formula & symmetry & system & theory & remark & surface ionization energy [eV] \\
\hline
(110)-oriented ZnAl$_{2}$O$_{4}$ spinel surface & - & outermost layer a half-occupied layer of Al, subsurface O, from the bulk band edges & r2SCAN meta-GGA & - & 6.62 \\
(10$\bar{1}$0)-oriented trigonal Ca$_{2}$H$_{3}$Br surface & No. 164 & 10.0 Å thick film & HSE06 hybrid DFT & - & 3.80 \\
(101)-oriented monoclinic GaAl$_{2}$N$_{3}$ surface & No. 8 & outermost layer Al$_{3}$N$_{3}$, subsurface Ga$_{2}$AlN$_{3}$, from the bulk band edges & HSE06 hybrid DFT & - & 6.58 \\
(011)-oriented monoclinic BaYAgO$_{3}$ surface & No. 11 & outermost layer Ba, subsurface O and AgO, from the bulk band edges & HSE06 hybrid DFT & - & 3.97 \\
delafossite YCuO2 & R-3m & (01-12) surface & r2SCAN meta-GGA & - & 4.57 \\
(001)-oriented monoclinic SrIrO$_{4}$ surface & No. 15 & outermost layer O, subsurface O and SrIr, from the bulk band edges & r2SCAN meta-GGA & - & 5.97 \\
(10$\bar{1}$)-oriented monoclinic Ca$_{5}$P$_{8}$ surface & No. 12 & outermost layer P, subsurface P and Ca$_{5}$P$_{4}$, from the bulk band edges & r2SCAN meta-GGA & - & 4.45 \\
(010)-oriented orthorhombic RuSbAs surface & No. 31 & outermost layer As, subsurface Ru, from the bulk band edges & HSE06 hybrid DFT & - & 5.59 \\
(11$\bar{2}$0)-oriented trigonal CsAgSnCl$_{6}$ surface & No. 149 & 13.6 Å thick film & DFT (PBEsol) & - & 6.43 \\
orthorhombic MoSTe & No. 59 & 2D form, thickness 1 layer & HSE06+D3 & - & 5.50 \\
BiF3 & P-3c1 & (10-10) surface, ending in F over BiF, F, F and BiF, from the bulk band edges & HSE06 hybrid DFT & - & 8.61 \\
(110)-oriented tetragonal RbAlTe$_{2}$ surface & No. 140 & - & r²SCAN+rVV10 & - & 3.24 \\
half-Heusler ScNiBi & F-43m & (100) surface, ending in Ni over ScBi, from the bulk band edges & HSE06 hybrid DFT & - & 3.56 \\
(11$\bar{1}$)-oriented monoclinic Zn$_{2}$Ge$_{2}$AsP$_{3}$ surface & No. 5 & outermost layer ZnGeAsP, subsurface ZnGeP$_{2}$, from the bulk band edges & r2SCAN meta-GGA & - & 5.36 \\
(010)-oriented monoclinic In$_{3}$NAsSb surface & No. 8 & 8.2 Å thick film & DFT (PBEsol) & - & 4.93 \\
Ba3BiRu2O9 & C2/c & (130) surface, ending in half a plane of O over Ba3BiRu2O3, from the bulk band edges & HSE06 hybrid DFT & - & 4.89 \\
(001)-oriented tetragonal Sr$_{4}$Hf$_{3}$O$_{10}$ surface & No. 139 & outermost layer O, subsurface Sr, from the bulk band edges & r2SCAN meta-GGA & - & 4.75 \\
LaGaOSe2 & Pca21 & (100) surface, ending in half a plane of La2Se2 over Se, from the bulk band edges & HSE06 hybrid DFT & - & 5.23 \\
(311)-oriented cubic GaMo$_{4}$Te$_{4}$Se$_{4}$ surface & No. 216 & outermost layer Mo, subsurface 2 Se and Mo, from the bulk band edges & r2SCAN meta-GGA & - & 4.26 \\
(10$\bar{1}$4)-oriented alpha-rhombohedral B surface & - & outermost layer B, subsurface B, from the bulk band edges & HSE06 hybrid DFT & - & 5.43 \\
Mg4CdS5 & P3m1 & (10-10) surface, ending in Mg3Cd2S5 over Mg5S5, from the bulk band edges & r2SCAN meta-GGA & - & 6.26 \\
(102)-oriented tetragonal Zn$_{3}$BeS$_{4}$ surface & No. 121 & outermost layer S, subsurface Zn$_{3}$BeS$_{2}$, from the bulk band edges & HSE06 hybrid DFT & - & 6.84 \\
TlTbSe2 & R-3m & (10-110) surface, ending in Se over TlTb, from the bulk band edges & HSE06 hybrid DFT & 4f levels left out & 4.58 \\
monoclinic AgZrO(AsO$_{4}$) & No. 15 & (100)-oriented surface, outermost layer O, subsurface O and AgZrOAs, from the bulk band edges & HSE06 hybrid DFT & - & 7.39 \\
(110)-oriented cubic ordered Cd$_{0.25}$Zn$_{0.75}$Se surface & No. 215 & outermost layer Se, subsurface 2 Zn, from the bulk band edges & r2SCAN meta-GGA & - & 6.00 \\
(110)-oriented orthorhombic MgCd$_{2}$O$_{3}$ surface & No. 36 & outermost layer MgCdO, subsurface O, from the bulk band edges & HSE06 hybrid DFT & - & 6.57 \\
(11$\bar{2}$0)-oriented rhombohedral SrBiMnFeO$_{6}$ surface & No. 146 & outermost layer O, subsurface O and O, from the bulk band edges & HSE06 hybrid DFT & - & 6.96 \\
triclinic CuC$_{2}$NH$_{2}$Br & No. 2 & 2D form, thickness 1 layer & HISS & - & 5.66 \\
(001)-oriented monoclinic NaGaCr$_{2}$O$_{8}$ surface & No. 12 & outermost layer a half-occupied layer of Na, subsurface O, from the bulk band edges & r2SCAN meta-GGA & - & 6.48 \\
(100)-oriented tetragonal Rb$_{2}$CaCl$_{2}$I$_{2}$ surface & No. 139 & 13.3 Å thick film & optB88-vdW & - & 5.35 \\
(10$\bar{1}$4)-oriented rhombohedral RbCd$_{4}$As$_{3}$ surface & No. 166 & - & r2SCAN meta-GGA & - & 3.78 \\
(100)-oriented cubic Cs$_{3}$BiO$_{3}$ surface & No. 198 & outermost layer Cs$_{2}$O, subsurface O, from the bulk band edges & r²SCAN+rVV10 & - & 3.57 \\